Simulation summary

At the r2SCAN meta-GGA level, the 119Sn Mössbauer spectrum of monoclinic Pt6Sn2B (C2/m) shows a Sn isomer shift relative to CaSnO3 or SnO2 of 1.65 mm/s, an electric quadrupole splitting at the tin nucleus of -0.46 mm/s, a V_zz(Sn) of 5.15 ×10²¹ V/m² and an electric field gradient asymmetry η at the tin nucleus of 0.72.

According to r2SCAN+rVV10, the 119Sn Mössbauer spectrum of monoclinic SnGeS3 (P21/c) has a Sn isomer shift relative to CaSnO3 or SnO2 of 3.69 mm/s, an electric quadrupole splitting at the tin nucleus of 1.12 mm/s, a V_zz(Sn) of -13.4 ×10²¹ V/m² and an electric field gradient asymmetry η at the tin nucleus of 0.18.

At the r2SCAN meta-GGA level, the 119Sn Mössbauer spectrum of cubic Y4Ga12Sn (Im-3m) shows a Sn isomer shift relative to CaSnO3 or SnO2 of 2.12 mm/s and an electric quadrupole splitting at the tin nucleus of 0.00 mm/s.

At the r2SCAN meta-GGA level, the 119Sn Mössbauer spectrum of orthorhombic AuInSn2 (Cmcm) shows a Sn isomer shift relative to CaSnO3 or SnO2 of 2.58 mm/s, an electric quadrupole splitting at the tin nucleus of -0.36 mm/s, a V_zz(Sn) of 4.24 ×10²¹ V/m² and an electric field gradient asymmetry η at the tin nucleus of 0.33.